Simulation summary

## cubic Ba2LuCmO6 (No. 225)
DFT (r2SCAN) results
average QTAIM atomic volume of Ba: 24.0 Å^3
average QTAIM atomic volume of Lu: 11.2 Å^3
mean atomic basin volume of curium from Bader analysis: 14.1 Å^3
average QTAIM atomic volume of O: 14.5 Å^3

## rhombohedral cobalt tin telluride (Co2Sn3Te3) (No. 148)
DFT (r2SCAN) results
V/N: 23.8 Å³ per atom

## tetragonal intermetallic Fe8Ni (No. 139)
DFT (r2SCAN) results
V_zz at the Ni nucleus: 3.77 ×10²¹ V/m²
EFG asymmetry parameter η at the Ni site: 0.00
magnitude of the Ni quadrupole coupling constant: 14.8 MHz
highest zero-field quadrupole resonance frequency of the Ni nuclei: 7.39 MHz

## orthorhombic gadolinium vanadium oxide (Gd3VO7) (No. 20)
DFT (r2SCAN) results
O 2p orbital occupancy per atom: 4.8
occupied O 2p band center relative to the valence band maximum: -2.11 eV

## monoclinic AcBeBrF4 (No. 12)
DFT (r2SCAN) results
electron mass parallel to the b-axis: 0.45 m_e
electron effective mass m_e* at 2° to [101]: 0.50 m_e
effective mass m_n* for electrons 22° away from the c axis: 0.53 m_e

## kawazulite (Bi2Te2Se), selenium-on-bismuth antisite (Se_Bi)
hybrid DFT (HSE06) results
charge-state transition level (0/1+) referenced to the VBM: 0.26 eV
donor ionization energy (0/1+): 0.45 eV
acceptor ionization energy (1−/0): 0.46 eV
charge-state transition level (1−/0) under the CBM: 0.25 eV

## NbW3Mo2 (Imma)
DFT (r2SCAN) results
formation enthalpy: -0.06 eV per atom

## trigonal NiRuSbO6 (No. 163)
r²SCAN+U results
remark: without LO-TO splitting
maximum zone-center phonon frequency (no LO-TO splitting): 695 cm⁻¹

## K3Y2AcO6 (C2/m)
DFT (r2SCAN) results
theoretical lowest direct energy gap with spin–orbit effects: 3.95 eV

## GaTaO4 (Pnc2), (010) surface, 11.6 Å film
DFT (r2SCAN) results
E_vac − E_VBM: 8.21 eV

## Rb2PbCl6(111) on Li2CeN2(0001)
r²SCAN+rVV10 results
work of separation: 1.23 J/m^2
closest atomic contact across the interface: 2.36 Å
interface dipole: 3.07 eV

## Sc2Mn2Ga2C (C2/m), (100) surface, 8.7 Å film
DFT (PBEsol) results
remark: doubtful
near-Fermi-level density of states (DOS, window half-width ≈ 0.2 eV): 0.723 states/eV per atom
spin polarization near E_F: 4.13 %
maximum atom-resolved spin moment: 2.669 μ_B

## trigonal magnesium technetium bromide (MgTcBr6) (No. 162)
hybrid DFT (HSE06) results
theoretical E_g: 2.44 eV

## orthorhombic tungsten indium oxide (WInO4) (No. 65)
hybrid DFT (HSE06) results
remark: doubtful: the k-mesh, or the interpolation on it, may be too coarse
near-Fermi-level density of states (DOS, window half-width ≈ 0.2 eV): 0.096 states/eV per atom

## monoclinic calcium neodymium uranium nitride (Ca3Nd2UN6) (No. 12)
DFT (r2SCAN) results
V/N: 15.7 Å³ per atom

## monoclinic calcium nitride (No. 12)
diffusion Monte Carlo on cohesion (with LDA's fixed nodes) results
cohesive energy E_coh from diffusion quantum Monte Carlo: 3.86 eV per atom